Simulation summary

formula; space group; theory; result
InSiO3; P-31m; HSE06; conventional cell volume (10 atoms) 134.8 Å³
Ti2Cr; I4/mmm; r2SCAN+rVV10; "unit cell volume 89.84 Å³; number of formula units Z 2"